{"formula": "Ag₂HfBr₆", "sg": "R3̄, No. 148", "xc": "r2SCAN+rVV10", "field gradient Vzz (Br) [×10²¹ V/m²]": 14.2, "field gradient's asymmetry (Br)": 0.12, "quadrupole coupling size (Br) [MHz]": 106, "highest NQR line (Br) [MHz]": 53.3}
{"formula": "Sr₃YRhO₆", "sg": "R3̄c, No. 167", "case": "V_O×, O-rich regime", "xc": "DFT (r2SCAN)", "unrelaxed formation energy [eV]": 5.38, "change of net moment [μB]": 0.0}